DFT results

Q: What does r²SCAN+D4 give for orthorhombic C3S2Cl4 [Cmcm, No. 63]?
A: The unit cell volume is 812.2 Å³ and the number of atoms in the cell is 36.

Task: estimate the GGA-PBEsol result for orthorhombic Al2ScLaO6 [Imm2, No. 44].
Answer: volume of the unit cell (20 atoms) 205.4 Å³

Task: estimate the r²SCAN result for rhombohedral ZrAl3MgN5 [R3m, No. 160].
Answer: unit cell volume (hexagonal axes, 30 atoms) 329.1 Å³

Task: estimate the HSE result for monoclinic GaIn4YN6 [C2/m, No. 12].
Answer: cell volume V 296.7 Å³, number of atoms in the cell 24 and volume per atom 12.36 Å³

Q: What does r²SCAN give for AuRhSnS3 [Cmcm]?
A: The cell volume V is 489.8 Å³ and the number of atoms in the cell is 24.

Task: estimate the MACE-MPA-0 (machine-learned potential) result for monoclinic CuCa2Ge2 [C2/m, No. 12].
Answer: cell volume (20 atoms) 436.6 Å³

Q: What does r²SCAN give for In4SbAs3Ge4S4 [R3m]?
A: The cell volume (hexagonal axes) is 1251 Å³, the number of formula units Z is 3 and the volume per atom is 26.06 Å³.

Q: What does GGA-PBE give for weberite-type TaY3O7 [C2221, No. 20]?
A: The unit cell volume (Z = 4) is 595.3 Å³.

Q: What does PET-OMAD-S (machine-learned potential) give for orthorhombic Y2AsSe [Pmmn, No. 59]?
A: The unit cell volume is 186.5 Å³ and the number of atoms in the cell is 8.

Q: What does MACE-MPA-0 (machine-learned potential) give for FeRu [P4/mmm]?
A: The unit cell volume (2 atoms) is 25.20 Å³.

Q: What does r²SCAN give for cubic AuNa2Br [Fm-3m, No. 225]?
A: The cell volume V is 390.6 Å³ and the number of atoms in the cell is 16.

Q: What does r²SCAN give for cubic HgRbCsTe [F-43m, No. 216]?
A: The cell volume (16 atoms) is 688.3 Å³.

Task: estimate the r²SCAN+rVV10 result for CuTcBr6 [C2/m].
Answer: conventional cell volume (16 atoms) 430.1 Å³

Q: What does GGA-PBEsol give for rhombohedral InSbSnS [R3m, No. 160]?
A: The unit cell volume (hexagonal axes) is 358.0 Å³ and the number of formula units Z is 3.

Task: estimate the r²SCAN result for Ni2Ga2Pb [P-3m1].
Answer: volume of the conventional unit cell 80.68 Å³ and number of atoms in the cell 5

Task: estimate the rev-vdW-DF2 result for triclinic ZnCdAsPS6 [P1, No. 1].
Answer: conventional cell volume 217.2 Å³, number of formula units Z 1 and volume per atom 21.72 Å³